First-principles data

1. BaPbO2 (space group Cc): r²SCAN+rVV10 cell volume 316.8 Å³, number of atoms in the cell 16, volume per atom 19.80 Å³
2. CdHg₅Te₆ (space group No. 156): LDA cell volume (Z = 1) 406.6 Å³
3. FeAl (space group Pm-3m): AM05 cell volume 23.05 Å³, number of atoms in the cell 2
4. YCd₂ (space group No. 139): GGA-PBE cell volume (Z = 2) 147.8 Å³, volume per atom 24.64 Å³
5. CuAu-ordered InGaSb₂: GGA-PBEsol cell volume 126.2 Å³, number of formula units Z 1
6. Ga₃AlNAs₃ (space group No. 25): PET-OMat-S (machine-learned potential) cell volume 158.2 Å³, number of atoms in the cell 8, volume per atom 19.77 Å³
7. Ga₂Au₂Sn (space group No. 156): GGA-PBEsol cell volume 104.6 Å³, number of atoms in the cell 5, volume per atom 20.92 Å³
8. titanium(IV) oxide (space group No. 194): r²SCAN+rVV10 cell volume (6 atoms) 67.20 Å³
9. Ir2FeAl (space group P4/mmm): r²SCAN cell volume (Z = 1) 53.68 Å³
10. MoIrAl (space group Imma): MACE-MPA-0 (machine-learned potential) cell volume 177.5 Å³, number of atoms in the cell 12
11. Li₂BiSe₂Br (space group No. 164): GGA-PBEsol cell volume (6 atoms) 135.3 Å³
12. CsK₃AuCl₃ (space group No. 221): SCAN+rVV10 cell volume 280.8 Å³, number of atoms in the cell 8